Simulation summary

According to r²SCAN, Zr<sub>4</sub>GaSiC<sub>2</sub> in P-6m2, No. 187 has a unit cell volume (Z = 1) of 132.9 Å³. According to r2SCAN+D3(BJ), TlGaS<sub>2</sub> in P-6m2, No. 187 has a volume of the conventional unit cell (Z = 2) of 195.4 Å³. At the r2SCAN+SOC level, TaNb3C2N2 in P3m1 shows a volume of the conventional unit cell of 89.36 Å³ and a number of formula units Z of 1. At the MACE-MPA-0 (machine-learned potential) level, LuOH in R-3m, No. 166 shows a unit cell volume (hexagonal axes) of 205.9 Å³ and a number of atoms in the cell of 18. At the GGA-PBEsol level, InAlPb<sub>2</sub> in P4/mmm, No. 123 shows a cell volume of 104.6 Å³ and a number of atoms in the cell of 4. At the r2SCAN+U+rVV10 level, CoTa2F12 in P-1 shows a volume of the unit cell (Z = 1) of 196.8 Å³ and a volume per atom of 13.12 Å³. At the PET-OMat-S+D3(BJ) (machine-learned potential) level, LiScTeSe in R3m, No. 160 shows a volume of the unit cell (hexagonal axes) of 330.3 Å³ and a number of atoms in the cell of 12. According to r²SCAN, MnF2 in Fm-3m has a volume of the conventional unit cell (12 atoms) of 137.5 Å³.